First-principles data

PET-OMAD-S (machine-learned potential) gives V5Pd (C2/m) a volume of the conventional unit cell of 158.1 Å³, a number of formula units Z of 2 and a volume per atom of 13.17 Å³.

r2SCAN meta-GGA predicts that TaNb3Pd8 (Immm) has a volume of the conventional unit cell of 381.0 Å³, a number of atoms in the cell of 24 and a volume per atom of 15.87 Å³.

PET-OMat-S (machine-learned potential) gives L12 MnNi3 (Pm-3m) a volume of the conventional unit cell of 44.98 Å³ and a number of atoms in the cell of 4.

DFT (PBE) gives Sc3InN4 (C2/m) a volume of the conventional unit cell (16 atoms) of 190.6 Å³.

BEEF-vdW predicts that L21 Ni2ZrAl has a volume of the conventional unit cell of 232.5 Å³ and a number of atoms in the cell of 16.

WC predicts that AuCuI2 (P3m1) has a volume of the conventional unit cell of 121.8 Å³, a number of atoms in the cell of 4 and a volume per atom of 30.44 Å³.

PET-MAD-S 1.6+D3(BJ) (machine-learned potential) gives AlGaAs2 (Cm) a volume of the conventional unit cell of 360.8 Å³ and a number of atoms in the cell of 16.

PET-OMAD-S (machine-learned potential) predicts that TiNH (F-43m) has a volume of the conventional unit cell (12 atoms) of 98.33 Å³.

OFR2 gives TaP (I41md) a volume of the conventional unit cell of 125.0 Å³ and a number of atoms in the cell of 8.

r2SCAN+rVV10 gives SnSb4Se7 (P-3m1) a volume of the conventional unit cell (12 atoms) of 325.0 Å³ and a volume per atom of 27.09 Å³.

PET-OMAD-S (machine-learned potential) gives double perovskite Cs2AgInF6 (Fm-3m) a volume of the conventional unit cell (40 atoms) of 731.3 Å³.

DFT (PBEsol) gives In3Ga2P2As3 (R3m) a volume of the conventional unit cell (hexagonal axes) of 745.9 Å³ and a number of formula units Z of 3.

r2SCAN meta-GGA gives Pt3GeSi5 (Imm2) a volume of the conventional unit cell (Z = 2) of 294.3 Å³ and a volume per atom of 16.35 Å³.

vdW-DF-cx gives Cu6AlSn (Pmm2) a volume of the conventional unit cell (Z = 1) of 105.3 Å³ and a volume per atom of 13.16 Å³.

optB86b-vdW predicts that antifluorite potassium telluride has a volume of the conventional unit cell of 533.8 Å³ and a number of formula units Z of 4.

N12 gives Mn2MoN (R-3m) (remark: not the ground state) a volume of the conventional unit cell (hexagonal axes, Z = 3) of 128.8 Å³.

r2SCAN meta-GGA predicts that Ti4Mo2C3As3 (C2/c) has a volume of the conventional unit cell (48 atoms) of 633.6 Å³ and a volume per atom of 13.20 Å³.

r2SCAN+rVV10 gives NaBi2SbO6 (Pbcn) a volume of the conventional unit cell of 599.2 Å³ and a number of atoms in the cell of 40.

DFT (PBEsol) gives PbAu2SiSe4 (I222) (remark: doubtful: it relaxed to a cell whose proportions differ from the given one's by over 8%) a volume of the conventional unit cell of 404.8 Å³ and a number of atoms in the cell of 16.

MS2 gives silver iodate (Pca2_1) a volume of the conventional unit cell of 617.6 Å³, a number of formula units Z of 8 and a volume per atom of 15.44 Å³.

PET-MAD-S 1.6 (machine-learned potential) gives B20 AuBe a volume of the conventional unit cell of 103.8 Å³ and a number of atoms in the cell of 8.

MACE-MPA-0+D3(BJ) (machine-learned potential) gives InAl5As4P2 (P3m1) a volume of the conventional unit cell of 274.0 Å³, a number of atoms in the cell of 12 and a volume per atom of 22.83 Å³.

HSE06 hybrid DFT predicts that Ba3In2As2P2 (Cm) has a volume of the conventional unit cell (18 atoms) of 559.6 Å³.

MACE-MPA-0 (machine-learned potential) predicts that Al4AsPO3 (P-6m2) has a volume of the conventional unit cell of 130.3 Å³ and a number of formula units Z of 1.